Computed values

Q: What does r2SCAN+rVV10 give for a 2D sheet of TiMoSe₄ (titanium molybdenum selenide) (space group C2/m) (number of layers: 2)?
A: The cleaving energy is 0.39 J/m2.